r2SCAN run on rhombohedral Mg₂LuAu₂Ga₂ [No. 166] finished: volume of the conventional unit cell (hexagonal axes) = 404.4 Å³, number of atoms in the cell = 21
PBEsol run on monoclinic Ba₂TeO₅ [No. 15] finished: unit cell volume (32 atoms) = 511.5 Å³, volume per atom = 15.98 Å³